Calculated properties

With r2SCAN+SOC, we obtain for FePdSi (space group P4/nmm) a magnetic polarization J (spin only) of 0.58 T.

With r2SCAN+SOC, we obtain for rhombohedral Zr2Co3Ru (space group #166) a magnetic polarization J (spin only) of 0.50 T.

Calculations on hexagonal Ti2Fe3Si (space group #194) with r2SCAN+SOC yield a magnetic polarization J (spin only) of 0.61 T.

Calculations on rhombohedral NiPd5 (space group #155) with r2SCAN+SOC yield a magnetic polarization J (spin only) of 0.36 T.

With r2SCAN+SOC, we obtain for monoclinic Na3VCl6 (space group #5) a magnetic polarization J (spin only) of 0.10 T.

Calculations on tetragonal Co2Pt3 (space group #139) with r2SCAN+SOC yield a magnetic polarization J (spin only) of 0.89 T.